Simulation summary

Calculations on Ti₃Ru₄Al (#47) with DFT-r2SCAN yield an energy above the hull (EAH) of 15 meV/atom, a cohesive energy of 6.20 eV atom⁻¹, a Fermi-level density of states of 0.29 per eV per atom, a Sommerfeld parameter γ from the bare DOS at EF of 5.52 mJ/(mol K²) and a mass per unit volume of 8.45 g/cm3.